formula  symmetry  system  theory  remark  effective mass of electrons [m0]
Si2CN4  Aea2  -1.5% biaxial strain in the (010) plane  WC  -  0.93
C<sub>11</sub>H<sub>10</sub>AuCl<sub>4</sub>N  P-1, #2  -  r²SCAN+rVV10  -  0.96
BiSbNb<sub>2</sub>O<sub>8</sub>  Cm, #8  -  HISS  -  1.05
Al<sub>4</sub>SbPBi<sub>2</sub>  I-4, #82  -  r²SCAN+SOC  -  0.12
Ca<sub>2</sub>TlIO<sub>6</sub>  R3, #146  -  r²SCAN+D3(BJ)  doubtful  1.02
GaSbO<sub>4</sub>  F-43m, #216  -  optB86b-vdW  -  0.28
ScGa<sub>2</sub>AlN<sub>4</sub>  R-3m, #166  -  r²SCAN  -  0.58
C<sub>16</sub>H<sub>22</sub>O<sub>14</sub>P<sub>4</sub>Pr<sub>2</sub>  P-1, #2  -  r²SCAN+rVV10  -  1.80
ordered Cd<sub>0.6</sub>Hg<sub>0.4</sub>S  Imm2, #44  (001) in-plane biaxial strain of -0.75%  PBEsol  doubtful: the gap is so narrow that the bands may be inverted  0.04
NaHfVSe<sub>4</sub>  Cm, #8  -  r²SCAN+rVV10  -  1.10
KBrCl<sub>6</sub>  C2/m, #12  -  r²SCAN  doubtful  0.56
K<sub>2</sub>NaPuO<sub>5</sub>  Immm, #71  -  r²SCAN  -  4.70
C<sub>13</sub>H<sub>12</sub>MnN<sub>8</sub>  P-1, #2  -  r²SCAN+rVV10  -  22.00
CsKZn2Sb2  P-3m1  -  r²SCAN+rVV10  -  0.46
BSb  P4<sub>2</sub>/mnm, #136  under +2.4% shear between [110] and [001]  r²SCAN  -  0.36
ScAgSn<sub>2</sub>Se<sub>4</sub>  P1, #1  -  PBEsol  doubtful: the gap is so narrow that the bands may be inverted  0.75
Tl<sub>2</sub>PdF<sub>5</sub>  P4/mmm, #123  -  r²SCAN  -  1.30
Fr<sub>2</sub>AuAs  Cmcm, #63  -  r²SCAN+rVV10  -  0.38
Lu<sub>2</sub>BiSbO<sub>6</sub>  R3, #146  -  rVV10  -  0.80
C<sub>20</sub>H<sub>16</sub>  P-1, #2  pressurized to 1.5 GPa  r²SCAN+D3(BJ)  doubtful: the cell isn't fully relaxed  3.53
CsRbPdH<sub>2</sub>  Cmcm, #63  -  PBEsol  -  0.35
C12H19NOZn  P-1  -  r²SCAN+rVV10  -  8.50
Hg3VO2F6  C2/m  -  r²SCAN+U+rVV10  -  0.51
W2S3Se  Cm  +2.4% biaxial strain in the (100) plane, other dimensions held  r²SCAN+D3(BJ)  doubtful  0.43
RbAgCl<sub>2</sub>  Cmcm, #63  -  r²SCAN+rVV10  -  0.42
C12H13CsO9  P-1  -  r²SCAN+rVV10  -  10.00
Tl<sub>2</sub>Zr(BO<sub>3</sub>)<sub>2</sub>  R-3m, #166  -  r²SCAN+rVV10  -  1.10
CsZnP  P-6m2, #187  under uniaxial strain of -1.6% in the [1-100] direction  r²SCAN  doubtful  0.58
Na<sub>2</sub>S<sub>2</sub>O<sub>5</sub>  P2<sub>1</sub>/m, #11  -  BLYP  -  1.76
Ba2BiGaO6  R-3m  -  r²SCAN  -  0.28
K<sub>2</sub>CdHBr<sub>5</sub>  Cmc2<sub>1</sub>, #36  -  r²SCAN+rVV10  -  0.41
PbZnTe<sub>2</sub>  R3m, #160  -  LDA  -  0.27